Calculated properties

Calculations on Cu3Cr4Ti2Se12 [C2/c] with r2SCAN meta-GGA yield a N_3d(E_F) of Cu in states/(eV·Cu atom) of 0.28, a N_3d(E_F) of Cr in states/(eV·Cr atom) of 0.14, a N_3d(E_F) of Ti in states/(eV·Ti atom) of 0.22 and a N_4p(E_F) of Se in states/(eV·Se atom) of 0.25. With r2SCAN meta-GGA, we obtain for intermetallic Cu3Ag [C2/m] a N_3d(E_F) of Cu in states/(eV·Cu atom) of 0.090 and a N_4d(E_F) of Ag in states/(eV·Ag atom) of 0.052. Calculations on intermetallic Zr2Zn3Ga3 [Pmmm] with r2SCAN meta-GGA yield a N_4d(E_F) of Zr in states/(eV·Zr atom) of 0.62, a N_3d(E_F) of Zn in states/(eV·Zn atom) of 0.010, a N_4s(E_F) of Ga in states/(eV·Ga atom) of 0.010 and a N_4p(E_F) of Ga in states/(eV·Ga atom) of 0.14. With r2SCAN meta-GGA, we obtain for LaAgAl2Si (lanthanum silver aluminum silicide) [I4mm] a N_5d(E_F) of La in states/(eV·La atom) of 0.52, a N_4f(E_F) of La in states/(eV·La atom) of 0.12, a N_4d(E_F) of Ag in states/(eV·Ag atom) of 0.048, a N_3p(E_F) of Al in states/(eV·Al atom) of 0.18 and a N_3p(E_F) of Si in states/(eV·Si atom) of 0.29. Calculations on intermetallic Ru5AuAl6 [Immm] with r2SCAN meta-GGA yield a N_4d(E_F) of Ru in states/(eV·Ru atom) of 0.53, a N_5d(E_F) of Au in states/(eV·Au atom) of 0.070 and a N_3p(E_F) of Al in states/(eV·Al atom) of 0.11. Calculations on LaBi2O4Se [P4/mmm] with r2SCAN meta-GGA yield a N_5d(E_F) of La in states/(eV·La atom) of 0.015, a N_4f(E_F) of La in states/(eV·La atom) of 0.008, a N_6s(E_F) of Bi in states/(eV·Bi atom) of 0.060, a N_6p(E_F) of Bi in states/(eV·Bi atom) of 0.033, a N_2p(E_F) of O in states/(eV·O atom) of 0.071 and a N_4p(E_F) of Se in states/(eV·Se atom) of 0.90. With r2SCAN meta-GGA, we obtain for ScHfCuGa [F-43m] a N_3d(E_F) of Sc in states/(eV·Sc atom) of 0.75, a N_5d(E_F) of Hf in states/(eV·Hf atom) of 0.85, a N_3d(E_F) of Cu in states/(eV·Cu atom) of 0.11, a N_4s(E_F) of Ga in states/(eV·Ga atom) of 0.007 and a N_4p(E_F) of Ga in states/(eV·Ga atom) of 0.13. Calculations on Pd3Pt2Sb2 (palladium platinum antimonide) [C2/m] with r2SCAN meta-GGA yield a N_4d(E_F) of Pd in states/(eV·Pd atom) of 0.27, a N_5d(E_F) of Pt in states/(eV·Pt atom) of 0.37, a N_5s(E_F) of Sb in states/(eV·Sb atom) of 0.086 and a N_5p(E_F) of Sb in states/(eV·Sb atom) of 0.37. Calculations on Y2RhGe [P21/m] with r2SCAN meta-GGA yield a N_4d(E_F) of Y in states/(eV·Y atom) of 0.54, a N_4d(E_F) of Rh in states/(eV·Rh atom) of 0.41, a N_4s(E_F) of Ge in states/(eV·Ge atom) of 0.027 and a N_4p(E_F) of Ge in states/(eV·Ge atom) of 0.68. With r2SCAN meta-GGA, we obtain for Sr2Pd2Cu [C2/c] a N_4d(E_F) of Sr in states/(eV·Sr atom) of 0.32, a N_4d(E_F) of Pd in states/(eV·Pd atom) of 0.095 and a N_3d(E_F) of Cu in states/(eV·Cu atom) of 0.074. Calculations on intermetallic Ta3FeRu2 [Cmmm] with r2SCAN meta-GGA yield a N_5d(E_F) of Ta in states/(eV·Ta atom) of 0.49, a N_3d(E_F) of Fe in states/(eV·Fe atom) of 0.28 and a N_4d(E_F) of Ru in states/(eV·Ru atom) of 0.38. Calculations on C15 TiFe2 [Fd-3m] with r2SCAN meta-GGA yield a N_3d(E_F) of Ti in states/(eV·Ti atom) of 0.77 and a N_3d(E_F) of Fe in states/(eV·Fe atom) of 0.45. Calculations on La2RhGe [P21/m] with r2SCAN meta-GGA yield a N_5d(E_F) of La in states/(eV·La atom) of 0.60, a N_4f(E_F) of La in states/(eV·La atom) of 0.065, a N_4d(E_F) of Rh in states/(eV·Rh atom) of 0.27, a N_4s(E_F) of Ge in states/(eV·Ge atom) of 0.023 and a N_4p(E_F) of Ge in states/(eV·Ge atom) of 0.40. With r2SCAN meta-GGA, we obtain for ordered TiGa0.5Al2.5 [Pbam] a N_3d(E_F) of Ti in states/(eV·Ti atom) of 1.29, a N_4s(E_F) of Ga in states/(eV·Ga atom) of 0.064, a N_4p(E_F) of Ga in states/(eV·Ga atom) of 0.19 and a N_3p(E_F) of Al in states/(eV·Al atom) of 0.17. Calculations on intermetallic Mg4NiBi [C2/c] with r2SCAN meta-GGA yield a N_3d(E_F) of Ni in states/(eV·Ni atom) of 0.33, a N_6s(E_F) of Bi in states/(eV·Bi atom) of 0.022 and a N_6p(E_F) of Bi in states/(eV·Bi atom) of 0.26. With r2SCAN meta-GGA, we obtain for intermetallic AgGa7Al3 [P3m1] a N_4d(E_F) of Ag in states/(eV·Ag atom) of 0.060, a N_4s(E_F) of Ga in states/(eV·Ga atom) of 0.096, a N_4p(E_F) of Ga in states/(eV·Ga atom) of 0.25 and a N_3p(E_F) of Al in states/(eV·Al atom) of 0.23.